Computed values

According to r2SCAN, orthorhombic Sr5O4Te (Cmmm) has a unit-cell volume (20 atoms) of 448.4 Å³. According to r2SCAN+rVV10, monoclinic Rb2BiScTe4 (P2/m) has a unit-cell volume (8 atoms) of 288.2 Å³. At the MACE-MPA-0+D3(BJ) (machine-learned potential) level, monoclinic InAlO3 (C2/m) shows a unit-cell volume (20 atoms) of 239.0 Å³. At the HSE06 level, monoclinic Ba2SrAl2As4 (C2/m) shows a unit-cell volume of 509.7 Å³, a number of atoms in the cell of 18 and a volume per atom of 28.32 Å³. At the r2SCAN level, tetragonal CaPd8Al4 (I4/mmm) shows a unit-cell volume (26 atoms) of 407.4 Å³ and a volume per atom of 15.67 Å³. According to PET-OMat-S (machine-learned potential), Pb4C3Ge (Amm2) has a unit-cell volume of 361.7 Å³ and a number of formula units Z of 2. According to SCAN, tetragonal CaRuSi2 (P4/mmm) has a unit-cell volume (4 atoms) of 64.03 Å³. According to r2SCAN, orthorhombic Ba2CuO3 (Immm) has a unit-cell volume (36 atoms) of 625.7 Å³. At the HISS level, Sr8RuIr3 (Pm-3m) shows a unit-cell volume of 380.2 Å³, a number of atoms in the cell of 12 and a volume per atom of 31.68 Å³. At the PET-OMat-S (machine-learned potential) level, tetragonal Hf2Sn (I4/mmm) shows a unit-cell volume (Z = 2) of 132.0 Å³. At the MS0 level, tetragonal ScCoSi (P4/nmm) shows a unit-cell volume of 90.54 Å³ and a number of atoms in the cell of 6. At the MACE-MPA-0 (machine-learned potential) level, hexagonal Gd2O3 (P-3m1) shows a unit-cell volume (Z = 1) of 72.16 Å³.